Computed values

Within DFT (r2SCAN), hexagonal CaAlSn intermetallic (space group P-6m2) is found to have a total magnetic moment of 0.00 μB per formula unit.
hexagonal Sr3GaN3 (strontium gallium nitride) (space group P63/m) was studied in hybrid DFT (HSE06), where its magnetic moment equals 0.00 μB per formula unit.
Within hybrid DFT (HSE06), tetragonal CaMnRuGe2 (calcium manganese ruthenium germanide) (space group I-4m2) is found to have a net moment per formula unit of 3.12 μB.
rhombohedral AgB6C6Li5 (space group R-3m) was studied in DFT (r2SCAN), where its total magnetic moment equals 0.00 μB per formula unit.
Within PBE+rVV10L, tetragonal PbTi2HfO6 (lead titanium hafnium oxide) (space group P4/mmm) (remark: another spin order may be lower) is found to have a total magnetic moment of 0.83 μB per formula unit.
triclinic Ca6Pd3PtO12 (calcium palladium platinum oxide) (space group P-1) was studied in DFT (r2SCAN), where its net magnetic moment equals 0.00 μB/formula unit.
Ce2N2Se (space group P-3m1) was studied in DFT (r2SCAN), where its total magnetic moment per formula unit equals 0.00 μB.
monoclinic GeSe3Si (space group C2/m) was studied in r²SCAN+D4, where its net magnetic moment per formula unit equals 0.00 μB.
TaVO5 (space group C2/c) was studied in r²SCAN+U, where its total spin moment per formula unit equals 0.00 μB.
Within DFT (r2SCAN), NaMnF4 (space group P21/c) (remark: the magnetic order is undecided) is found to have a total spin moment per formula unit of 4.00 μB.
tetragonal ScRh4In3 intermetallic (space group I4/mmm) was studied in DFT-LDA, where its net magnetic moment equals 0.00 μB/formula unit.
Within DFT (r2SCAN), tetragonal FeAl2B2 (iron aluminum boride) (space group P4/mbm) (remark: the magnetic order is undecided) is found to have a net magnetic moment of 0.00 μB per formula unit.
Within DFT (r2SCAN), Lu4Cu3Ag (space group Im-3m) is found to have a net magnetic moment of 0.00 μB per formula unit.
orthorhombic CuNb2S4 (copper niobium sulfide) (space group Pmc21) was studied in DFT (PBE), where its total magnetic moment equals 0.00 μB per formula unit.
Within DFT (r2SCAN), AgAuS (space group Cmme) is found to have a magnetic moment per formula unit of 0.00 μB.
Ba15Ca8Mo8O48 (space group F-43m) was studied in DFT (r2SCAN), where its net magnetic moment equals 2.00 μB/formula unit.
Within r²SCAN+D4, monoclinic MoO2Br2 (molybdenum dioxydibromide) (space group Cc) is found to have a total magnetic moment per formula unit of 0.00 μB.
Within DFT (r2SCAN), monoclinic Cs2Ag2BeAs2 (cesium silver beryllium arsenide) (space group C2/m) is found to have a total spin moment of 0.00 μB/formula unit.
orthorhombic Mn3Co2PtNi2 intermetallic (space group Fmm2) was studied in DFT (r2SCAN) (remark: doubtful: it relaxed to a cell whose proportions differ from the given one's by over 8%), where its total spin moment equals 0.00 μB/formula unit.
tetragonal TlFeBr4 (thallium iron bromide) (space group I41/amd) was studied in r²SCAN+U+rVV10, where its magnetic moment equals 0.00 μB/formula unit.
rhombohedral CoZnO3 (cobalt zinc oxide) (space group R-3) was studied in DFT (r2SCAN) (remark: another spin order may be lower), where its net magnetic moment equals 1.0 μB/formula unit.
half-Heusler YPdSb (space group F-43m) was studied in r²SCAN+rVV10, where its total spin moment per formula unit equals 0.00 μB.
orthorhombic Cd2SnO4 (dicadmium stannate) (space group Pbam) was studied in r²SCAN+rVV10, where its net moment equals 0.00 μB/formula unit.
Hf3VFe4 (space group P4/mmm) was studied in N12, where its net moment equals 0.89 μB per formula unit.
hexagonal Zr12Pb5C8 (zirconium lead carbide) (space group P63/mmc) was studied in DFT (r2SCAN), where its total spin moment equals 0.00 μB/formula unit.
Within r²SCAN+rVV10, trigonal Br2OY2 (space group P-3m1) is found to have a net moment of 0.00 μB/formula unit.
Within r²SCAN+rVV10, cubic Sc3GaO (scandium gallium oxide) (space group Pm-3m) is found to have a net moment of 0.00 μB/formula unit.
Within DFT (r2SCAN), Heusler ScPd2In (space group Fm-3m) is found to have a total spin moment of 0.00 μB/formula unit.
Within DFT (PBE), orthorhombic BO4V2 (space group Imm2) is found to have a magnetic moment of 0.00 μB/formula unit.
CoTi (space group Pm-3m) was studied in DFT (PBE) (remark: doubtful), where its total spin moment equals 0.89 μB/formula unit.
monoclinic AsCrF8 (space group C2/c) was studied in r²SCAN+U+rVV10 (remark: the magnetic order is undecided), where its total magnetic moment per formula unit equals 3.0 μB.
KPd2Sb2 (space group I4/mmm) was studied in DFT (r2SCAN), where its net moment equals 0.00 μB per formula unit.